DFT results

C7H5Cl5OTi (P-1, triclinic); r²SCAN+rVV10; cell volume 571.1 Å³; number of formula units Z 2
pyrochlore KOs2O6; LDA; cell volume (Z = 8) 1003 Å³
MoSn2 (P6222, hexagonal); PBEsol; cell volume (Z = 3) 171.5 Å³
YScOSe2 (P4/nmm, tetragonal); r2SCAN; cell volume (10 atoms) 206.7 Å³; volume per atom 20.67 Å³